First-principles data

N12 predicts that SrCaAg2AsP in P-3m1 has a mean atomic volume of 21.8 A^3/atom.
r2SCAN+rVV10 predicts that Ag2CuSbTe4 in I-42m has a mean imaginary part of the interband dielectric function from 800 to 2500 nm of 9.6.
r²SCAN predicts that RuSbTe in Pmn21 has a number of 5s electrons per tellurium atom in filled states of 1.7, a mean energy of the filled tellurium 5s states measured from the Fermi level of -11.97 eV, a number of 5p electrons per tellurium atom in filled states of 4.0 and a mean energy of the filled tellurium 5p states measured from the Fermi level of -3.82 eV.
r²SCAN predicts that Nb5In2 in C2/m has a free-carrier plasma energy without interband screening of 2.82 eV, a lowest principal unscreened plasma frequency of 2.30 eV, a lowest plasmon energy ħω_pl of 18.46 eV, an absorptance averaged over the solar spectrum in the opaque limit of 41 %, a T_vis of a 10 nm film of 20 % and a width of the hyperbolic region of 0.00 eV.
r²SCAN gives BaBiBS4 in C2/m a number of 3p electrons per sulfur atom in filled states of 4.7 and a normalized first moment of the occupied S 3p projected density of states about the VBM of -1.94 eV.
r2SCAN+rVV10 predicts that a neutral Te-on-Ge antisite in Ca2SnGeTe4 in P2/m (32-atom cell, from the pure elements) has a formation enthalpy of 1.47 eV.
r2SCAN+rVV10 gives W2MoTe2Se2S2 in P3m1 an energy above the convex hull of 98 meV atom⁻¹, an E_coh per atom of 4.89 eV atom⁻¹, a mass per unit volume of 7.93 g/cm^3 and a formation enthalpy with spin-orbit coupling of -0.496 eV atom⁻¹.
PBEsol gives CaAg2 in Imma (biaxially strained by +1.5% in the (010) plane) a lowest zone-center optical phonon frequency (negative if imaginary) of 58.51 cm^-1.
r²SCAN predicts that the (110) surface of BaPd2P4 in I4/mmm (top layer half a plane of Ba, then 2 P) has an E_surf of 0.63 J/m².
r2SCAN+rVV10 with HSE06 band edges gives a S-on-As substitution (S_{As}) in Ba3As14 in P21/c (site 4e, (x, y, z) = (0.39, 0.56, 0.82), μ limit with the lowest defect E_form) a formation energy (EF = Eg/2) of 1.55 eV.
r2SCAN+rVV10 predicts that Rb2UGeTe4 in P2/m has a me*[010] of 2.8 mₑ and an electron effective mass at 2° from [10−1] of 10 mₑ.
r²SCAN gives the (023) surface of alpha-PbO2-type SnO2 (top layer Sn0.25O0.5 (out of SnO2), then Sn0.75O1.5 (out of SnO2) and SnO2) an energy of filled surface states above the top of the valence band of 0.92 eV, an energy separation of unfilled surface states below the conduction-band bottom of 0.12 eV and an azimuthally averaged tensile surface stress of 0.6 N/m.